{"compound": "MgCdTe2", "space_group": "P3m1", "method": "DFT-PBEsol", "unit-cell volume [Å³]": 135.3, "number of formula units Z": 1, "volume per atom [Å³]": 33.83}
{"compound": "AgPd", "space_group": "P3m1", "method": "vdW-DF3-opt2", "unit-cell volume [Å³]": 63.86, "number of formula units Z": 2}
{"compound": "tausonite (SrTiO3)", "method": "LAK", "unit-cell volume [Å³]": 61.28, "number of atoms in the cell": 5, "volume per atom [Å³]": 12.26}
{"compound": "Ta5Mn4Ni", "space_group": "P4/mmm", "method": "HISS", "unit-cell volume [Å³]": 141.6, "number of atoms in the cell": 10, "volume per atom [Å³]": 14.16}
{"compound": "C6Cl4O2", "space_group": "P21/c", "method": "HSE06+D3", "unit-cell volume [Å³]": 425.9, "number of formula units Z": 2, "volume per atom [Å³]": 17.75}
{"compound": "W6PtPd", "space_group": "P4/mmm", "method": "DFT-r2SCAN", "unit-cell volume (Z = 1) [Å³]": 123.4, "volume per atom [Å³]": 15.42}
{"compound": "Na4Ta3NbO12", "space_group": "Im-3m", "method": "DFT-r2SCAN", "unit-cell volume [Å³]": 492.4, "number of formula units Z": 2}
{"compound": "LaTiRuO6", "space_group": "P42/m", "method": "DFT-r2SCAN", "unit-cell volume [Å³]": 230.2, "number of formula units Z": 2}
{"compound": "Pd2CuZn", "space_group": "P4mm", "method": "PET-MAD-S 1.6 (machine-learned potential)", "remark": "doubtful: it relaxed to a cell whose proportions differ from the given one's by over 8%", "unit-cell volume [Å³]": 54.98, "number of formula units Z": 1, "volume per atom [Å³]": 13.75}
{"compound": "FeVTe2", "space_group": "P3m1", "method": "r2SCAN+rVV10", "unit-cell volume [Å³]": 103.4, "number of atoms in the cell": 4, "volume per atom [Å³]": 25.85}
{"compound": "Pt3Ru3GeSi2", "space_group": "P-62m", "method": "DFT-HSE06", "unit-cell volume (Z = 1) [Å³]": 127.3, "volume per atom [Å³]": 14.14}
{"compound": "NaLi7O4", "space_group": "Cm", "method": "SevenNet-0 (machine-learned potential)", "unit-cell volume [Å³]": 220.9, "number of formula units Z": 2}
{"compound": "AgPO3", "space_group": "R3m", "method": "rev-vdW-DF2", "unit-cell volume (hexagonal axes) [Å³]": 205.1, "number of atoms in the cell": 15, "volume per atom [Å³]": 13.67}
{"compound": "BaIn6Al2", "space_group": "P4/mmm", "method": "PET-OMAD-S (machine-learned potential)", "unit-cell volume [Å³]": 232.8, "number of atoms in the cell": 9, "volume per atom [Å³]": 25.87}
{"compound": "CaV2O4", "space_group": "P21/c", "method": "r2SCAN+U", "unit-cell volume (28 atoms) [Å³]": 296.5, "volume per atom [Å³]": 10.59}
{"compound": "AgZnGaTe3", "space_group": "C2221", "method": "r2SCAN+rVV10", "unit-cell volume (24 atoms) [Å³]": 706.1}
{"compound": "hcp Mg", "space_group": "P63/mmc", "method": "r2SCAN+D3(BJ)", "unit-cell volume [Å³]": 43.66, "number of atoms in the cell": 2}
{"compound": "C8H8O", "space_group": "P21/c", "method": "r2SCAN+rVV10", "unit-cell volume [Å³]": 615.4, "number of atoms in the cell": 68}
{"compound": "Cr5Ir6Ga", "space_group": "Immm", "method": "DFT-r2SCAN", "unit-cell volume (24 atoms) [Å³]": 328.3}
{"compound": "Sr2Zn12Al5", "space_group": "R-3m", "method": "DFT-r2SCAN", "unit-cell volume (hexagonal axes, 57 atoms) [Å³]": 969.0}
{"compound": "KBiO3", "space_group": "R-3c", "method": "PBEsol+D3", "unit-cell volume (hexagonal axes) [Å³]": 451.6, "number of formula units Z": 6}
{"compound": "La3Rh6Sb2", "space_group": "Im-3m", "method": "DFT-r2SCAN", "unit-cell volume [Å³]": 889.7, "number of formula units Z": 4}
{"compound": "GaF3", "space_group": "R-3c", "method": "PET-MAD-S 1.6 (machine-learned potential)", "unit-cell volume (hexagonal axes) [Å³]": 274.7, "number of formula units Z": 6}
{"compound": "MgInCl5", "space_group": "Immm", "method": "DFT-r2SCAN", "unit-cell volume (Z = 2) [Å³]": 377.6}